Calculated properties

At the PBE level, YIn2AlN4 [I4/mmm, No. 139] shows a cell volume (16 atoms) of 200.3 Å³ and a volume per atom of 12.52 Å³. At the PBE+D3 level, Zn4STe2Se [Pmm2, No. 25] shows a cell volume of 196.7 Å³ and a number of atoms in the cell of 8. According to rev-vdW-DF2, TaNbVSi6 [P2, No. 3] has a cell volume (Z = 1) of 127.2 Å³. At the HSE06 level, ZnCd4Se2Te3 [Cm, No. 8] shows a cell volume of 625.5 Å³, a number of formula units Z of 2 and a volume per atom of 31.28 Å³. At the PBEsol level, VRu2Si [Fm-3m, No. 225] (remark: not the ground state) shows a cell volume of 202.6 Å³ and a number of atoms in the cell of 16. According to SOGGA, MgIn2HfN4 [P2/m, No. 10] has a cell volume (8 atoms) of 93.48 Å³. At the MACE-MPA-0 (machine-learned potential) level, wurtzite aluminium arsenide shows a cell volume of 94.04 Å³ and a number of formula units Z of 2. At the r2SCAN+rVV10 level, Mg2(SO4)S [P-1, No. 2] shows a cell volume (80 atoms) of 1094 Å³. According to r2SCAN+rVV10, TiP [Fm-3m] has a cell volume (8 atoms) of 122.9 Å³. According to r²SCAN, LiSc2TaN4 [P21/m, No. 11] has a cell volume (Z = 2) of 176.0 Å³. According to r2SCAN+rVV10, MnTi3S8 [R-3m] has a cell volume (hexagonal axes) of 703.4 Å³, a number of atoms in the cell of 36 and a volume per atom of 19.54 Å³. At the MACE-MPA-0 (machine-learned potential) level, AlGaTa2O8 [Cm, No. 8] shows a cell volume (24 atoms) of 301.2 Å³. According to HSE06, YSc6InN8 [Cmmm] has a cell volume (32 atoms) of 380.1 Å³. At the r²SCAN level, BaCuP [P63/mmc, No. 194] shows a cell volume (6 atoms) of 140.0 Å³. At the r²SCAN level, SrIr6Si4 [P-6m2, No. 187] shows a cell volume of 164.2 Å³ and a number of atoms in the cell of 11. According to r²SCAN, rocksalt barium monosulfide [Fm-3m, No. 225] has a cell volume of 265.1 Å³, a number of formula units Z of 4 and a volume per atom of 33.14 Å³. According to PET-OMat-S (machine-learned potential), hexagonal nickel monoselenide [P63/mmc, No. 194] has a cell volume (Z = 2) of 61.57 Å³ and a volume per atom of 15.39 Å³. At the r²SCAN level, orthorhombic gallium sesquiselenide [Imm2, No. 44] shows a cell volume (Z = 2) of 252.7 Å³. At the PBEsol level, Rh2AgCu3 [P4/mmm, No. 123] shows a cell volume of 78.30 Å³ and a number of formula units Z of 1. According to rigid-ion Morse (force field), SnGe2SiO8 [Cmmm, No. 65] has a cell volume of 233.9 Å³ and a number of atoms in the cell of 24. At the N12 level, BaSrW2O8 [I-4m2, No. 119] shows a cell volume of 430.6 Å³, a number of atoms in the cell of 24 and a volume per atom of 17.94 Å³. According to r²SCAN, Li5Mn2BiN2 [Cmcm, No. 63] has a cell volume of 615.6 Å³, a number of atoms in the cell of 40 and a volume per atom of 15.39 Å³. According to PBE, Li4CuFeO4 [P2/m, No. 10] has a cell volume (10 atoms) of 96.49 Å³. According to PET-OMAD-S (machine-learned potential), yttrium monoaluminate [Imma, No. 74] has a cell volume of 201.9 Å³, a number of formula units Z of 4 and a volume per atom of 10.09 Å³. At the HSEsol level, Ga3PTe3 [Cm, No. 8] shows a cell volume (14 atoms) of 376.0 Å³ and a volume per atom of 26.86 Å³. According to PET-OMat-S (machine-learned potential), GeSn2N4 [P21/m, No. 11] has a cell volume (14 atoms) of 218.8 Å³ and a volume per atom of 15.63 Å³. At the MACE-MPA-0 (machine-learned potential) level, SrCu2SiS4 [I-42m, No. 121] (remark: doubtful: it relaxed to a cell whose proportions differ from the given one's by over 8%) shows a cell volume of 329.3 Å³ and a number of atoms in the cell of 16. According to r2SCAN+U, double perovskite strontium iron molybdenum oxide [I4/mmm, No. 139] has a cell volume (Z = 2) of 247.0 Å³. According to r²SCAN, CuAuZnPbSe4 [I-4, No. 82] has a cell volume (16 atoms) of 405.1 Å³. According to r²SCAN, Mn2Ge [Fmmm] has a cell volume of 366.7 Å³, a number of atoms in the cell of 24 and a volume per atom of 15.28 Å³. At the BLYP level, scheelite-type lead tungsten oxide [I41/a, No. 88] shows a cell volume (24 atoms) of 392.2 Å³. At the r²SCAN level, NaMn3O4 [Pm-3m, No. 221] shows a cell volume of 82.08 Å³ and a number of atoms in the cell of 8.